First-principles data

We ran r2SCAN on triclinic SrMgSn(PO4)2 (P-1, no. 2) and found that its vibrational entropy (50 K) is 27 J/(mol K), its vibrational entropy (100 K) is 82 J/(mol K), its vibrational entropy (200 K) is 181 J/(mol K), its vibrational entropy (298 K) is 261 J/(mol K), its vibrational entropy (600 K) is 441 J/(mol K) and its vibrational entropy (1000 K) is 593 J/(mol K).